* Na₃MoO₄Cl (space group P4/nmm): r2SCAN shifted to the HSE06 gap long-wavelength index of refraction 1.72, optical dielectric constant 2.97, RI at 589 nm 1.75, long-wavelength Δn 0.032, refractive-index anisotropy at 589 nm 0.035, Abbe no. 35